DFT results

compound  symmetry  system  functional  result
hexagonal LaPd₂Cu₃  #191  -  r²SCAN  interband ε2 (0.5 eV) 112; interband ε2 (0.75 eV) 91; interband ε2 (1 eV) 51; interband ε2 (1.25 eV) 26; interband ε2 (1.5 eV) 18; interband ε2 (2 eV) 16
orthorhombic Ca₂ZnNi₂  #71  (100) biaxial strain, ε = +1.6%  HSE  lowest optical phonon at the zone centre (negative if imaginary) 91.25 cm⁻¹